When germanium–silicon with 50% silicon content, grown at 650 °C and doped with gallium to 10^20 atoms/cm³ is calculated with our DFT code (r²SCAN) (remark: in holes, at the solubility limit), the log10 of the maximum achievable doping in cm⁻³ is 20.42. When WSe2, doped with 10^19.8 cm⁻³ Nb, grown at 1100 °C with anion share 0.76 is calculated with VASP (PBEsol with hybrid band edges) (remark: in holes, at the solubility limit), the log10 of the maximum achievable doping in cm⁻³ is 20.83.